{"compound": "rhombohedral CrHf3Te8", "space_group": "R-3m", "method": "r²SCAN+rVV10", "Hf quadrupolar coupling magnitude [MHz]": 800, "highest Hf NQR frequency [MHz]": 169}
{"compound": "wurtzite InN", "space_group": "P63mc", "method": "r²SCAN", "N quadrupolar coupling magnitude [MHz]": 0.039, "highest N NQR frequency [MHz]": 0.029}
{"compound": "orthorhombic ScCoSi3", "space_group": "Cmmm", "method": "r²SCAN", "Co quadrupolar coupling magnitude [MHz]": 36.3, "highest Co NQR frequency [MHz]": 7.77}
{"compound": "CsKReF6", "space_group": "P-31c", "method": "r²SCAN", "K quadrupolar coupling magnitude [MHz]": 3.16, "highest K NQR frequency [MHz]": 1.58, "zz component of the Re electric-field-gradient tensor in its principal axis system [×10²¹ V/m²]": 2.76, "quadrupole asymmetry parameter for rhenium": 0.00, "Re quadrupolar coupling magnitude [MHz]": 129, "highest Re NQR frequency [MHz]": 38.8}
{"compound": "monoclinic Rb2KCeCl6", "space_group": "P21/c", "method": "r²SCAN+U", "K quadrupolar coupling magnitude [MHz]": 0.543, "highest K NQR frequency [MHz]": 0.307}
{"compound": "LiHgI", "space_group": "Cmcm", "method": "r²SCAN+rVV10", "I quadrupolar coupling magnitude [MHz]": 126, "highest I NQR frequency [MHz]": 34.2}
{"compound": "orthorhombic CaZn2Al5", "space_group": "Immm", "method": "r²SCAN", "Zn quadrupolar coupling magnitude [MHz]": 4.21, "highest Zn NQR frequency [MHz]": 1.16}